Simulation summary

We ran r2SCAN+rVV10 on a LaZn5(11-21)/monoclinic ZrO2(11-1) junction (remark: this method failed a lab check: work of separation) and found that its work of separation is 1.12 J/m².
We ran r2SCAN+rVV10 on Co(0001) on In2O3(110) (bixbyite structure) (remark: this method failed a lab check: a work of adhesion's change between two substrates) and found that its work of separation is 2.00 J/m², its work of adhesion (at most twice the metal's surface energy) is 2.00 J/m² and its contact angle is 102 degrees.
When a PtSe2(0001)/PbSe(100) junction is calculated with r2SCAN+rVV10 (remark: this method failed a lab check: work of separation), the work of separation is 0.42 J/m².
We ran r2SCAN+rVV10 on a Mg(0001)/PtSe2(0001) junction and found that its work of separation is 0.775 J/m², its shortest distance across is 2.65 Å and its contact potential is -1.10 eV.
When a B13C2(01-12)/Ge2ON2(110) junction is calculated with r2SCAN+rVV10 (remark: this method failed a lab check: work of separation), the work of separation is 3.79 J/m².
When I-42d MgGeAs2(001) on I-42d MgSiAs2(001), fit 2 is calculated with r2SCAN+rVV10, the work of separation is 2.44 J/m² and the shortest distance across is 2.35 Å.
We ran r2SCAN+rVV10 on a PdTe2(0001)/Cu(110) junction and found that its work of separation is 1.97 J/m², its shortest distance across is 2.55 Å and its contact potential is 0.329 eV.
When a Sn(100)/Nb5Si3(101) junction is calculated with r2SCAN+rVV10, the work of separation is 2.55 J/m², the shortest distance across is 2.85 Å and the contact potential is 0.495 eV.